Calculated properties

C5HN7 [#14] by r²SCAN+rVV10 -> minimum hydrogen–nitrogen bond distance d_min 1.03 Å, nearest-neighbour N–N distance 1.12 Å, minimum carbon–nitrogen bond distance d_min 1.15 Å
AlF3 [Im-3], electrons by HSE06 with spin–orbit coupling -> peak relaxation-time-normalized power factor at 300 K 3.1 ×10¹⁰ W/(m K² s), peak relaxation-time-normalized power factor at 600 K 8.7 ×10¹⁰ W/(m K² s), peak relaxation-time-normalized power factor at 900 K 16 ×10¹⁰ W/(m K² s)